Calculations on Y7In2Se3 (C2/m) with r2SCAN yield a volumetric mass density of 5.529 g/cm^3, a mean distance to the closest neighbouring atom of 2.927 Å, a cell length a of 6.665 Å, a unit-cell edge length b of 11.54 Å, a lattice parameter c of 8.792 Å and a conventional unit cell angle β of 104.6 °.
Calculations on K3Mg2Mn4Zn6P9 (Cm) with r2SCAN yield a volumetric mass density of 3.56 g/cm^3 and an E_coh per atom of 2.96 eV per atom.
With r2SCAN, we obtain for Ce6SiO12 (No. 148) a volumetric mass density of 6.50 g/cm^3, an energy relative to competing phases of 125 meV atom⁻¹, an E_coh per atom of 6.84 eV per atom and a DOS(EF) of 1.27 per eV per atom.
Calculations on Fe5Al4Si (No. 123) with r2SCAN yield a volumetric mass density of 5.73 g/cm^3, an energy relative to competing phases of 29 meV atom⁻¹, an E_coh per atom of 4.47 eV per atom and a DOS(EF) of 0.39 per eV per atom.
With r2SCAN, we obtain for Zr3TiPd12 (No. 164) a volumetric mass density of 10.57 g/cm^3, a mean distance to the closest neighbouring atom of 2.793 Å, a cell length a of 5.612 Å, a lattice parameter c of 9.206 Å, a mean Ti–neighbor distance (12 nearest neighbors) of 2.801 Å and a mean Zr–neighbor distance (12 nearest neighbors) of 2.816 Å.
With r2SCAN, we obtain for cubic GaMo4S8 a volumetric mass density of 5.03 g/cm^3.
Calculations on amorphous In71Ge29 oxide with r²SCAN+rVV10 (remark: a learned potential made the glass) yield a specific mass of 6.21 g/cm^3.
With r²SCAN+rVV10, we obtain for C7H8CdN4O5S (No. 4) a volumetric mass density of 2.38 g/cm^3.
With r2SCAN, we obtain for Cu2CdSiTeS3 (No. 8) a volumetric mass density of 4.83 g/cm^3, an energy relative to competing phases of 58 meV atom⁻¹ and an E_coh per atom of 3.58 eV per atom.
When NbN (NaCl type, Fm-3m) is measured, the density is 8.371 g/cm³ (298 K, theoretical, from lattice constants). When NbN (phase not stated) is measured, the cohesive energy is 347 kcal/mol. Calculations on ε-NbN (P63/mmc) with r2SCAN yield a volumetric mass density of 8.17 g/cm^3, an energy relative to competing phases of 246 meV atom⁻¹, an E_coh per atom of 6.70 eV per atom and a DOS(EF) of 0.65 per eV per atom.
With r2SCAN, we obtain for amorphous Fe46Ni38Hf16 (remark: a learned potential made the glass) a gravimetric density of 9.854 g/cm^3 and a formation energy of -0.073 eV per atom.
With r2SCAN, we obtain for InMo3N5 (P-62m) a volumetric mass density of 7.38 g/cm^3, an energy relative to competing phases of 82 meV atom⁻¹, an E_coh per atom of 5.18 eV per atom and a DOS(EF) of 0.22 per eV per atom.